Computed values

| formula | symmetry | functional | cell volume V [Å³] | number of atoms in the cell |
|---|---|---|---|---|
| BaBe2As2 | P-3m1 | DFT (r2SCAN) | 103.5 | 5 |